First-principles data

crystal & symmetry & theory & bulk modulus B [GPa] \\
\hline
Yb5Fe4Al17Si6 & P4/mmm & DFT-r2SCAN & 91 \\